{"formula": "ordered Ba0.2Sr0.8O", "sg": "C2/m", "xc": "r2SCAN", "vibrational entropy (50 K) [J/(mol K)]": 4.6, "vibrational entropy (100 K) [J/(mol K)]": 17.4, "vibrational entropy (200 K) [J/(mol K)]": 41.0, "vibrational entropy (298 K) [J/(mol K)]": 58.2, "vibrational entropy (600 K) [J/(mol K)]": 91.4, "vibrational entropy (1000 K) [J/(mol K)]": 116.4}
{"formula": "TiTa2Si5Ge", "sg": "C2", "xc": "PBEsol+DMFT", "electronic heat capacity coefficient γ [mJ/(mol K²)]": 5.202}
{"formula": "Zr3Ni4Si4", "sg": "Immm", "xc": "r2SCAN, quasi-harmonic to first order, at constant pressure, with the electrons' part, if any", "heat capacity at constant pressure at 300 K by r2SCAN [J/(mol K)]": 249}
{"formula": "Y4Ta2In3C3", "sg": "C2/c", "xc": "r2SCAN", "energy above hull [meV/atom]": 76, "cohesive energy [eV/atom]": 5.80, "states at Fermi level [per eV per atom]": 0.35, "unenhanced Sommerfeld coefficient [mJ/(mol K²)]": 10.1, "density [g/cm³]": 7.73, "formation energy with spin-orbit coupling [eV/atom]": -0.595}
{"formula": "PdNiP", "sg": "P-62m", "case": "on the lattice of PdNiAs", "xc": "PBEsol+DMFT", "electronic heat capacity coefficient γ [mJ/(mol K²)]": 5.589}
{"formula": "Ba7Te5Se", "sg": "Cmcm", "xc": "r2SCAN+rVV10", "energy above hull [meV/atom]": 90, "cohesive energy [eV/atom]": 4.27, "states at Fermi level [per eV per atom]": 0.30, "unenhanced Sommerfeld coefficient [mJ/(mol K²)]": 9.1, "density [g/cm³]": 4.96, "formation energy with spin-orbit coupling [eV/atom]": -1.900}
{"formula": "SrLa4Pt4", "sg": "I4/m", "xc": "r2SCAN", "energy above hull [meV/atom]": 31, "cohesive energy [eV/atom]": 5.57, "states at Fermi level [per eV per atom]": 0.65, "unenhanced Sommerfeld coefficient [mJ/(mol K²)]": 13.77, "density [g/cm³]": 8.53, "formation energy with spin-orbit coupling [eV/atom]": -1.055}
{"formula": "RbMg4Sb3", "sg": "P4/mmm", "xc": "r2SCAN+rVV10", "vibrational entropy (50 K) [J/(mol K)]": 50.4, "vibrational entropy (100 K) [J/(mol K)]": 124.0, "vibrational entropy (200 K) [J/(mol K)]": 234.4, "vibrational entropy (298 K) [J/(mol K)]": 308.0, "vibrational entropy (600 K) [J/(mol K)]": 443.2, "vibrational entropy (1000 K) [J/(mol K)]": 544.0}